DFT results

Within r²SCAN, the (100) surface of BaMg2Ti2O7 (Imm2) (ending in BaMg2Ti2O7 over BaMg2Ti2O7, from the bulk band edges) is found to have a surface ionization energy of 5.0 eV.

Within r²SCAN, SrNi2Si2 (Fddd) is found to have a Fermi-level DOS projected onto Sr 4d orbitals (per eV per Sr atom) of 0.53, a Fermi-level DOS projected onto Ni 3d orbitals (per eV per Ni atom) of 0.57 and a Fermi-level DOS projected onto Si 3p orbitals (per eV per Si atom) of 0.46.

Within PBEsol, tetragonal C₂LuPt (P4/nmm, tetragonal) is found to have a frequency of the lowest Γ-point optical mode (negative values denote imaginary frequencies) of -137.0 cm-1.

A neutral F interstitial defect in monoclinic Ge₇S₂Se₃Te₂ (Cm, monoclinic) (supercell size: 42 atoms, reference: pure elements) was studied in r2SCAN+SOC (remark: doubtful: it includes the strain energy of another functional's geometry), where its energy of formation equals -2.4 eV.

Within r2SCAN shifted to the HSE06 gap, orthorhombic HoS₃Sc (Pnma, orthorhombic) (remark: 4f levels left out) is found to have a photon energy at which the direct absorption coefficient reaches 1 μm⁻¹ of 3.10 eV, a calculated absorption onset relative to the band gap of 0.38 eV, a photon energy at which the direct absorption coefficient reaches 10 μm⁻¹ of 3.33 eV, a direct absorption coefficient at 589 nm of 0.00 per μm and a photovoltaic efficiency limit of a 0.5 μm film from direct optical transitions of 3.5 %.

Within r²SCAN, monoclinic Au₂Cu₂Pd₂Pt (C2/m, monoclinic) is found to have a DOS at E_F of 0.48 per eV per atom.

Within r2SCAN+U, monoclinic CuFe₂O₁₄P₄ (P2₁/c, monoclinic) is found to have a stiffness coefficient c44 of 38.0 GPa, a stiffness coefficient c55 of 37.8 GPa, a stiffness coefficient c66 of 49.6 GPa, a stiffness coefficient c15 of -19.2 GPa, a stiffness coefficient c25 of -8.3 GPa and a stiffness coefficient c35 of -6.0 GPa.

tetragonal KNa₂PS₄ (I4̄2m, tetragonal) was studied in SG4, where its C44 equals 9.33 GPa.

Within r²SCAN, monoclinic O₃PY₃ (C2/m, monoclinic) is found to have a hull distance of 99 meV per atom, a crystal binding energy relative to isolated atoms of 6.67 eV per atom and a calculated density of 4.79 g/cc.

Within r²SCAN, monoclinic BSc₅Se₄ (C2/m, monoclinic) is found to have a G-modulus of 59 GPa and an elastic modulus of 144 GPa.

Within r²SCAN, tetragonal Ni₄P₃Sr (P4/mmm, tetragonal) is found to have a stiffness coefficient c11 of 209 GPa, a stiffness coefficient c12 of 74.2 GPa, a stiffness coefficient c13 of 81.8 GPa, a stiffness coefficient c33 of 129 GPa, a stiffness coefficient c44 of 39.9 GPa and a stiffness coefficient c66 of 39.0 GPa.

Within r2SCAN+rVV10 with HSE06 band edges, P-3m1 Sb2Te(0001) on Pmc21 AlGaN2(100) [wurtzite (11-20)] (remark: this method failed a lab check: a barrier's change between two metals on one substrate) is found to have an n-SBH of 2.23 eV and a p-SBH of 2.16 eV.